Calculated properties

Task: estimate the r2SCAN result for InBa₂O₃F (P4/nmm).
Answer: unit cell volume (Z = 2) 243.1 Å³

Q: What does HSE06 give for Na₂S (P6₃/mmc)?
A: The volume of the unit cell (6 atoms) is 121.7 Å³ and the volume per atom is 20.28 Å³.

Q: What does HSE06 give for Fe₂Ti₂Zr₂As₃ (Amm2)?
A: The unit cell volume (Z = 2) is 272.2 Å³.

Task: estimate the PBE result for Zn₅CdO₆ (P3m1).
Answer: unit cell volume 157.3 Å³, number of atoms in the cell 12 and volume per atom 13.10 Å³

Q: What does PET-OMat-S (machine-learned potential) give for ScYSi (I4/mmm)?
A: The cell volume V is 273.8 Å³ and the number of formula units Z is 4.

Q: What does r2SCAN give for Ga₄PtCs₆S₁₀ (C2/m)?
A: The cell volume (42 atoms) is 1384 Å³.

Task: estimate the r2SCAN result for AuGdF₆ (R3̄) (remark: doubtful: it relaxed to a cell whose proportions differ from the given one's by over 8%).
Answer: conventional cell volume (hexagonal axes) 385.2 Å³ and number of atoms in the cell 24

Task: estimate the r2SCAN+U result for FeMgF₆ (C2).
Answer: cell volume (16 atoms) 210.7 Å³

Q: What does PBEsol+D3(BJ) give for GaInSeTe (R3m)?
A: The unit cell volume (hexagonal axes, 12 atoms) is 327.9 Å³.

Q: What does PET-OMAD-S (machine-learned potential) give for Y₂S₂Se (Immm)?
A: The unit cell volume is 266.5 Å³ and the number of formula units Z is 2.

Q: What does r2SCAN give for Sr4Al6O12Te (I-43m)?
A: The volume of the conventional unit cell is 828.9 Å³ and the number of atoms in the cell is 46.

Q: What does PBEsol give for baddeleyite-type TiO₂ (P2₁/c)?
A: The volume of the unit cell is 114.7 Å³ and the number of formula units Z is 4.

Q: What does PBEsol give for In2AlN3 (C2/c)?
A: The unit cell volume is 270.2 Å³, the number of formula units Z is 4 and the volume per atom is 11.26 Å³.

Task: estimate the PBE result for Al₃GaFeNd (Pmma).
Answer: unit cell volume 215.3 Å³, number of formula units Z 2 and volume per atom 17.94 Å³

Task: estimate the PBEsol result for CsAsCl₆ (F4̄3m).
Answer: conventional cell volume (32 atoms) 1065 Å³ and volume per atom 33.29 Å³

Task: estimate the PET-OMat-S (machine-learned potential) result for MoV₄Ta (Cmmm).
Answer: cell volume V 176.6 Å³ and number of atoms in the cell 12

Q: What does MACE-MPA-0 (machine-learned potential) give for VTaIn₂O₈ (Amm2)?
A: The unit cell volume (24 atoms) is 357.3 Å³.

Task: estimate the PBE result for V₄CuCaO₁₂ (P1̄).
Answer: volume of the unit cell (18 atoms) 251.0 Å³ and volume per atom 13.95 Å³

Task: estimate the r2SCAN+rVV10 result for Rb₂C₁₀Te₃ (P2/m).
Answer: conventional cell volume 612.3 Å³ and number of atoms in the cell 30

Q: What does PBE give for In4GaP2Sb3 (R3m)?
A: The cell volume (hexagonal axes) is 930.6 Å³, the number of formula units Z is 3 and the volume per atom is 31.02 Å³.

Task: estimate the TPSS result for AlZrC₂ (P4/mmm).
Answer: unit cell volume 47.09 Å³ and number of atoms in the cell 4

Q: What does PBE give for AlIn₃NSb₃ (Pmm2)?
A: The cell volume V (8 atoms) is 230.2 Å³.

Q: What does PET-OMat-S (machine-learned potential) give for Al₃Ga₂As₄P (R3m)?
A: The volume of the conventional unit cell (hexagonal axes) is 692.0 Å³ and the number of atoms in the cell is 30.

Q: What does r2SCAN give for AlGaMo₂B₂ (Amm2)?
A: The volume of the unit cell is 138.5 Å³, the number of formula units Z is 2 and the volume per atom is 11.54 Å³.

Q: What does PBEsol give for SnTi₂O₆ (P3̄1m)?
A: The unit-cell volume (Z = 1) is 96.79 Å³.

Task: estimate the r2SCAN result for Ba₂SiSb₆ (C2/c).
Answer: unit cell volume 1363 Å³ and number of formula units Z 4

Task: estimate the r2SCAN result for MoTiN₂ (P6₃/mmc).
Answer: conventional cell volume (8 atoms) 78.48 Å³

Q: What does HSEsol give for KGeON (Pca21)?
A: The unit cell volume (Z = 4) is 237.0 Å³.

Task: estimate the PET-MAD-S 1.6 (machine-learned potential) result for In₃AlN₄ (Amm2).
Answer: unit cell volume (16 atoms) 235.4 Å³

Task: estimate the optB86b-vdW result for Al₃GaP₂Se₂ (R3m).
Answer: volume of the unit cell (hexagonal axes) 548.4 Å³ and number of formula units Z 3

Task: estimate the HSE06 result for AlNiHf₂ (Pmm2).
Answer: unit cell volume 70.42 Å³ and number of atoms in the cell 4

Task: estimate the r2SCAN+rVV10 result for LiBr (P63/mmc).
Answer: unit cell volume (Z = 2) 80.24 Å³